DFT results

formula & symmetry & case & method & remark & result \\
\hline
SrNiAl4 & Pmma & - & r2SCAN meta-GGA & - & density 3.69 g/cm³; energy above competing phases 15 meV/atom; cohesive energy 3.89 eV/atom; states at Fermi level 0.27 per eV per atom \\
Fe3Ni2Pd2 & Cmmm & - & r2SCAN meta-GGA & - & formation energy -0.03 eV per atom \\
AsBaGeZn2 & I4mm & - & SevenNet-0 (machine-learned potential) & - & lowest optical phonon at the zone centre (negative if imaginary) 40.17 cm⁻¹ \\
C2RhY & Amm2 & +2% [010] uniaxial strain, lateral dimensions fixed & r2SCAN meta-GGA & - & lowest optical phonon at the zone centre (negative if imaginary) 144.2 cm⁻¹ \\
Al2Au5Bi & Immm & - & r2SCAN meta-GGA & - & states at the Fermi level per eV per atom of its element (Au 5d) 0.092; states at the Fermi level per eV per atom of its element (Al 3p) 0.36; states at the Fermi level per eV per atom of its element (Bi 6s) 0.030; states at the Fermi level per eV per atom of its element (Bi 6p) 0.76 \\
N6W5 & P63/mcm & - & the learned potential PET-MAD, at its own relaxed structure and not DFT's & - & volume in a learned potential, at its own relaxed structure 10.54 Å³ per atom; formation energy in a learned potential, at its own relaxed structures -0.316 eV per atom; energy above rivals in a learned potential, at its own relaxed structures 187 meV per atom \\
Fe3O8Te & P2 & - & r2SCAN+U & - & elastic constant (C44) 64.9 GPa; elastic constant (C55) 107 GPa; elastic constant (C66) 74.7 GPa; elastic constant (C15) 6.6 GPa; elastic constant (C25) 1.5 GPa; elastic constant (C35) 7.2 GPa \\
F4OZn3 & Cc & - & r2SCAN meta-GGA & - & formation energy -2.26 eV per atom \\
CuPd4Sb & Cmmm & 121Sb nuclear gamma resonance (NGR) spectrum & r2SCAN meta-GGA & - & isomer shift against InSb (Sb) 2.02 mm/s; quadrupole coupling (Sb) 0.46 mm/s; field gradient Vzz (Sb) -1.06 ×10²¹ V/m²; field gradient's asymmetry (Sb) 0.91 \\
BaLaMg2 & Pmm2 & - & r2SCAN meta-GGA & - & mean Bader charge (Ba) 0.77 e; mean Bader charge (La) 0.67 e; mean Bader charge (Mg) -0.72 e \\
ZrSnSi2O8 & P2/c & 2 + 2 superlattice & HSE06 hybrid DFT & - & onset of strong absorption (10 per μm) 5.534 eV; reflectance at 589 nm 10.40 %; refractive index at 589 nm 1.952; extinction coefficient at 589 nm 0.000; refractive index at 193 nm 2.283; extinction coefficient at 193 nm 0.341 \\
CoIn2O4 & Fd-3m & - & r2SCAN+U & - & formation energy -1.71 eV per atom \\
Hg5In2Te8 & I-4m2 & - & r2SCAN+rVV10 & - & volume 34.7 Å³ per atom \\
Ca2Ga12Rh & P4/mmm & - & r2SCAN meta-GGA & - & electrons per atom (filled shells, Rh 4d) 8.4; band centre from the Fermi level (filled shells, Rh 4d) -2.71 eV; electrons per atom (filled shells, Ga 4s) 1.1; band centre from the Fermi level (filled shells, Ga 4s) -6.70 eV; electrons per atom (filled shells, Ga 4p) 2.2; band centre from the Fermi level (filled shells, Ga 4p) -3.56 eV \\
C3H5Cl3MnN2 & C2/c & - & r2SCAN+rVV10 & - & distance to the next valence band of its spin 0.00 eV \\
amorphous-SiO2/mostly crystalline HfO2 interface with an oxide layer of Ga and Sc in a 50:50 ratio at a dose of 3.6×10¹⁴ cations per cm² & - & - & r2SCAN meta-GGA & a learned potential made the glass; this method failed its lab check & threshold shift -0.055 V; added thickness 1.065 Å; energy per cation from its crystalline oxide 0.360 eV \\